- KNaCaSiS4 in P21: r2SCAN, from the elastic constants polycrystalline P-wave velocity V_P 4.75 km/s, v_t (polycrystal) 2.58 km/s, elastic Debye temperature 289 K
- sodium orthogermanate in P-1: r2SCAN, from the elastic constants polycrystalline P-wave velocity V_P 5.72 km/s, v_t (polycrystal) 3.18 km/s, elastic Debye temperature 442 K
- CrP2O7 in P21/c: r2SCAN+U, from the elastic constants polycrystalline P-wave velocity V_P 6.87 km/s, v_t (polycrystal) 3.85 km/s, elastic Debye temperature 539 K